Calculations on B1 ScN (biaxial ε∥ = -3%, (110) plane) with PBEsol yield a density of states within about 0.2 eV of the Fermi level of 0.037 states/eV per atom, an energy relative to the unstrained cell of 32.61 meV/atom and a mean in-plane stress, positive in tension of -16.33 GPa.
Calculations on LiS8 (Cm, #8) (under 1.5 GPa) with HSE06 yield a density of states within about 0.2 eV of the Fermi level of 0.137 states/eV per atom.
With vdW-DF, we obtain for IrCuC4 (Cmmm) a density of states within about 0.2 eV of the Fermi level of 0.553 states/eV per atom.
With mBEEF, we obtain for RuCaBa2O6 (I4/m, #87) (remark: not the ground state) a density of states within about 0.2 eV of the Fermi level of 0.514 states/eV per atom, a spin polarisation near the Fermi level of 100 % and a largest spin moment on one atom of 1.395 μB.
With r2SCAN, we obtain for a (100) slab of Co5Ta (Cmmm, #65) (t_film = 3.6 Å) a density of states within about 0.2 eV of the Fermi level of 0.867 states/eV per atom and a largest spin moment on one atom of 1.890 μB.
With r²SCAN+rVV10+SOC, we obtain for In3AgPt2Y3 (P-62m, #189) a density of states within about 0.2 eV of the Fermi level of 0.434 states/eV per atom.
With PBEsol, we obtain for BiGd2O2 (I4/mmm, #139) (biaxial ε∥ = +1%, (001) plane) a density of states within about 0.2 eV of the Fermi level of 0.142 states/eV per atom, a spin polarisation near the Fermi level of -10.13 %, a largest spin moment on one atom of 6.833 μB, an energy relative to the unstrained cell of 2.128 meV/atom and a mean in-plane stress, positive in tension of 1.660 GPa.
With vdW-DF-C09, we obtain for Ni2Pt3Fe2 (Cm, #8) a density of states within about 0.2 eV of the Fermi level of 1.057 states/eV per atom, a spin polarisation near the Fermi level of -50.10 % and a largest spin moment on one atom of 2.931 μB.